DFT results

Formula; Space group; Case; Method; Result
In4CrCl6; P4/mnc; -; r2SCAN+U+rVV10; paramagnetic Curie temperature θ_p -4.0 K
ZrP2O6F2; P-3m1; 2D form, 1L; rev-vdW-DF2; cleaving energy 0.21 J/m2
ferroelectric orthorhombic hafnium oxide; -; scandium substitutional on hafnium complexed with a zirconium substitutional on hafnium; HSE06; "net spin magnetic moment m_s at defect charge +1 2 μB; net spin magnetic moment m_s at defect charge 0 1 μB; net spin magnetic moment m_s at defect charge -1 0 μB"
Rb4RuO4; C2/m; applied [100]–[010] shear of +3.38%; TPSSh; maximum site-projected spin moment 1.296 μB